{"formula": "KCd2SbBr8", "sg": "#10", "xc": "r2SCAN+rVV10", "mean Bader basin volume (K) [Å³]": 19.6, "mean Bader basin volume (Cd) [Å³]": 17.7, "mean Bader basin volume (Sb) [Å³]": 20.9, "mean Bader basin volume (Br) [Å³]": 37.3}
{"formula": "MnPd7Te2", "sg": "I4/mmm", "xc": "r2SCAN", "nearest neighbours (Pd–Te) [Å]": 2.67, "nearest neighbours (Mn–Pd) [Å]": 2.76, "nearest neighbours (Pd–Pd) [Å]": 2.76}
{"formula": "SeO2", "sg": "#92", "xc": "r2SCAN", "powder d [pm/V]": 0.00, "largest d with pump and harmonic polarised alike [pm/V]": 0.00}
{"formula": "MgPd5As", "sg": "#123", "xc": "r2SCAN", "formation energy [eV/atom]": -0.53}
{"formula": "NiAs-type MnSb(0001) surface", "sg": "#194", "case": "half a layer of Sb termination above Mn", "xc": "r2SCAN", "work function [eV]": 4.79}
{"formula": "film of BaSnF6(10-10) (R-3) on SiO2(001) (P41212)", "xc": "r2SCAN+rVV10", "shortest distance across [Å]": 1.59, "interface dipole [eV]": -2.12}
{"formula": "Au4Ag2Cd3", "sg": "#12", "case": "-2.4% biaxial strain in the (010) plane, other dimensions held", "xc": "PBEsol", "density of states within about 0.2 eV of the Fermi level [states/eV per atom]": 0.304, "energy relative to the unstrained cell [meV/atom]": 19.88, "mean in-plane stress, positive in tension [GPa]": -7.966}
{"formula": "MgCd3S3Se", "sg": "P3m1", "case": "at 1 GPa", "xc": "SG4", "remark": "doubtful", "static dielectric constant": 8.8}